{"formula": "Ba3AuZn3", "sg": "C2/m", "xc": "r2SCAN", "cell volume (28 atoms) [Å³]": 880.3}
{"formula": "Pb2Hg2S3Se", "sg": "R3m", "xc": "r2SCAN+rVV10", "volume of the unit cell (hexagonal axes) [Å³]": 735.3, "number of formula units Z": 3}
{"formula": "HfNb2TiC4", "sg": "P2/m", "xc": "TM", "volume of the unit cell (8 atoms) [Å³]": 89.22, "volume per atom [Å³]": 11.15}
{"formula": "Ta2VO6", "sg": "P42/mnm", "xc": "r2SCAN+U+rVV10", "unit cell volume [Å³]": 207.4, "number of atoms in the cell": 18}
{"formula": "Rb3ThSbO6", "sg": "R-3c", "xc": "r2SCAN", "cell volume (hexagonal axes, Z = 6) [Å³]": 1275, "volume per atom [Å³]": 19.32}
{"formula": "Au2Cu3NiGa2", "sg": "Amm2", "xc": "HSE06", "unit cell volume [Å³]": 223.4, "number of formula units Z": 2}
{"formula": "PdSn2", "sg": "Pnnm", "xc": "PBEsol", "volume of the conventional unit cell (6 atoms) [Å³]": 132.6}
{"formula": "ZnBiBr", "sg": "Cmcm", "xc": "LDA", "unit cell volume [Å³]": 355.2, "number of formula units Z": 4, "volume per atom [Å³]": 29.60}
{"formula": "Ta4NbCrC4", "sg": "C2/m", "xc": "PBE", "unit cell volume (Z = 2) [Å³]": 249.5, "volume per atom [Å³]": 12.48}
{"formula": "CrCuTe4", "sg": "P2/m", "xc": "r2SCAN", "unit cell volume (Z = 1) [Å³]": 162.1}
{"formula": "MnAgGa", "sg": "P63/mmc", "xc": "HSE06", "remark": "doubtful", "cell volume V (6 atoms) [Å³]": 102.6, "volume per atom [Å³]": 17.09}
{"formula": "MgCd2S3", "sg": "P-3m1", "xc": "r2SCAN+D3(BJ)", "unit cell volume (Z = 1) [Å³]": 114.5, "volume per atom [Å³]": 19.09}
{"formula": "RhNiGe4", "sg": "C2/m", "xc": "MACE-MPA-0 (machine-learned potential)", "unit-cell volume [Å³]": 200.7, "number of atoms in the cell": 12}
{"formula": "CsTi28B32O8N8", "sg": "P3m1", "xc": "r2SCAN+rVV10", "unit-cell volume (77 atoms) [Å³]": 780.0}
{"formula": "HfRuFeSi", "sg": "Imm2", "xc": "MACE-MPA-0 (machine-learned potential)", "unit cell volume [Å³]": 110.6, "number of atoms in the cell": 8}
{"formula": "CaY2Si2", "sg": "P4/mbm", "xc": "r2SCAN", "unit cell volume [Å³]": 241.8, "number of formula units Z": 2}
{"formula": "Cd7I12", "sg": "P2/m", "xc": "r2SCAN+rVV10", "unit cell volume (Z = 1) [Å³]": 724.9}
{"formula": "full-Heusler Fe2TiSn", "xc": "r2SCAN", "unit cell volume (Z = 4) [Å³]": 230.7}
{"formula": "ZnSiN2", "sg": "P3m1", "xc": "PBE+D3", "unit cell volume [Å³]": 42.52, "number of atoms in the cell": 4, "volume per atom [Å³]": 10.63}
{"formula": "PtSnO", "sg": "P21", "xc": "r2SCAN+rVV10", "unit cell volume [Å³]": 723.4, "number of formula units Z": 16}
{"formula": "Ga2AlAsSe2S", "sg": "Cm", "xc": "PBE0-1/3", "cell volume V (Z = 2) [Å³]": 336.3}
{"formula": "LaMg4Ag2", "sg": "Cmmm", "xc": "r2SCAN", "unit cell volume [Å³]": 330.4, "number of atoms in the cell": 14}
{"formula": "SnGe", "sg": "P3m1", "xc": "PBE", "unit cell volume [Å³]": 96.46, "number of formula units Z": 2}
{"formula": "CaPb3F8", "sg": "Pm-3m", "xc": "PET-MAD-S 1.6 (machine-learned potential)", "cell volume [Å³]": 196.9, "number of atoms in the cell": 12, "volume per atom [Å³]": 16.41}
{"formula": "Zr4TiC2N3", "sg": "I4/mmm", "xc": "r2SCAN", "conventional cell volume (20 atoms) [Å³]": 240.6, "volume per atom [Å³]": 12.03}
{"formula": "Cs2CuBrCl6", "sg": "I4/mmm", "xc": "r2SCAN", "cell volume (Z = 2) [Å³]": 612.7}
{"formula": "Mn2ZnGa", "sg": "P4/mmm", "xc": "r2SCAN", "unit-cell volume [Å³]": 56.96, "number of formula units Z": 1, "volume per atom [Å³]": 14.24}
{"formula": "CuCoCl3", "sg": "C2/m", "xc": "r2SCAN+U+rVV10", "volume of the unit cell [Å³]": 453.2, "number of atoms in the cell": 20}
{"formula": "CaGaH5", "sg": "F-43m", "xc": "PET-OMAD-S+D3(BJ) (machine-learned potential)", "volume of the unit cell (28 atoms) [Å³]": 246.2}
{"formula": "LuOs2Si2", "sg": "I4/mmm", "xc": "PBEsol", "cell volume [Å³]": 160.6, "number of atoms in the cell": 10, "volume per atom [Å³]": 16.06}
{"formula": "Pt8Li", "sg": "I4/mmm", "xc": "GFN1-xTB (tight binding)", "volume of the unit cell [Å³]": 280.8, "number of atoms in the cell": 18}
{"formula": "LiC2HO4·H2O", "sg": "P1", "xc": "r2SCAN+rVV10", "conventional cell volume (Z = 1) [Å³]": 96.91}